Computed values

We ran r²SCAN+rVV10 on triclinic C₁₄H₁₇N₃O₄S [P1̄] and found that its atomic volume is 9.2 A^3/atom.

When a neutral Ru vacancy in YRu2 [P63/mmc] (site 6h at 0.83 0.66 0.25, Ru-rich) is calculated with r²SCAN, the unrelaxed formation energy E_f is 2.02 eV.

We ran r²SCAN+SOC on orthorhombic BaSrZnP₂ [Cmc2₁] (remark: The undoped crystal's own electrons and holes change the coefficient by 10 μV/K or more up to 10¹⁸ per cm³ at 900 K, and the second set's often at heavier doping and lower temperature too. Those values hang on the gap, and on giving electrons and holes the same relaxation time. r2SCAN usually makes a gap too narrow. HSE06 gives these bands a gap of 1.28 eV) and found that its σa/τ (undoped, 600 K) is 0.0010 ×10¹⁸ per Ω m s, its σa/τ (undoped, 900 K) is 0.039 ×10¹⁸ per Ω m s, its undoped electrical conductivity over relaxation time along the b axis at 600 K is 0.00021 ×10¹⁸ per Ω m s, its undoped electrical conductivity over relaxation time along the b axis at 900 K is 0.0071 ×10¹⁸ per Ω m s, its σcc/τ at zero doping and T = 600 K is 0.00028 ×10¹⁸ per Ω m s and its σcc/τ at zero doping and T = 900 K is 0.012 ×10¹⁸ per Ω m s.

We ran r²SCAN on tetragonal BaZnGa₃ [I4̄m2] and found that its abs(CQ) for Zn is 11.7 MHz and its highest pure quadrupole resonance frequency of zinc is 3.52 MHz.

We ran GGA-PBEsol on tetragonal W₂Pd [P4/nmm] and found that its bulk elastic modulus is 290 GPa.

When orthorhombic MgSiAsP [I2₁2₁2₁] is calculated with r²SCAN, the computed bandgap energy is 1.56 eV.

When monoclinic CsAlSe₃ [Cc] is calculated with HSE (remark: doubtful: two programs disagree under PBEsol), the cell length a is 8.373 Å and the longest Cs–neighbour distance in the first coordination sphere is 4.070 Å.

We ran r²SCAN with HSE06 band edges on AlFe in contact with a-HfO₂ (remark: a learned potential made the glass; doubtful) and found that its hole injection barrier is 4.362 eV.